Calculated properties

At the DFT-r2SCAN level, orthorhombic neodymium gadolinium sulfide NdGdS<sub>3</sub> (Cmcm) shows a total magnetic moment without the Nd 4f contribution of 7 μB per formula unit and a magnetization μ<sub>0M</sub> (Nd-4f moments not included) of 0.67 T.